Computed values

At the r2SCAN+rVV10 level, Am1 Br3 K1 [Cmcm] shows an energy above the hull (EAH) of 35 meV atom⁻¹, a cohesive energy of 3.62 eV per atom, a ρ$_{calc}$ of 5.15 g/cm³ and a ΔE$_{f}$ with SOC of -1.977 eV per atom.